Compound  Space group  Theory  Result
LuOCl  P4/nmm  HSE06+D3  unit cell volume (6 atoms) 93.42 Å³
C₄H₁₆CoN₁₁O₃  C2/c, no. 15  r2SCAN+rVV10  unit cell volume 1147 Å³; number of atoms in the cell 140; volume per atom 8.190 Å³
CsCrSe₂  R3̄m, no. 166  MACE-MPA-0 (machine-learned potential)  conventional cell volume (hexagonal axes) 322.0 Å³; number of atoms in the cell 12; volume per atom 26.84 Å³
In₄AsSb₃  Pmm2, no. 25  PBEsol  cell volume V (8 atoms) 263.8 Å³; volume per atom 32.98 Å³
Sc₂Si₅Sb₃  P2₁/m, no. 11  r2SCAN+rVV10  unit cell volume 945.2 Å³; number of atoms in the cell 40
NaLi₅P₂  P3m1, no. 156  PET-OMat-S+D3(BJ) (machine-learned potential)  unit cell volume 119.4 Å³; number of formula units Z 1; volume per atom 14.93 Å³
Pd₇B₄  C2/c, no. 15  r2SCAN  unit cell volume (44 atoms) 545.2 Å³
Rb₄Br₃I  Cmmm, no. 65  r2SCAN  cell volume V 700.8 Å³; number of formula units Z 2
KZnAuSe₂  Cmme, no. 67  r2SCAN+rVV10  unit cell volume 520.2 Å³; number of atoms in the cell 20
Rb₂Ge₂O₃  R3̄m, no. 166  r2SCAN+rVV10  unit cell volume (hexagonal axes, Z = 3) 420.6 Å³
CuAu-ordered GaAlN2  P-4m2  LDA  unit cell volume 42.73 Å³; number of atoms in the cell 4
Cs₄HgBi₂  P2₁/m, no. 11  r2SCAN+rVV10  volume of the unit cell 684.9 Å³; number of atoms in the cell 14
YZrIn₂  Cmmm, no. 65  r2SCAN  volume of the conventional unit cell (Z = 2) 191.8 Å³
In₄NPAs₂  P4̄m2, no. 115  PET-MAD-S 1.6 (machine-learned potential)  volume of the unit cell (Z = 1) 191.8 Å³
GdFeC2  Amm2  r2SCAN  conventional cell volume 102.2 Å³; number of formula units Z 2; volume per atom 12.77 Å³
NaBa₃Ti₅Ta₃O₂₁  Cmc2₁, no. 36  r2SCAN  unit cell volume (132 atoms) 1696 Å³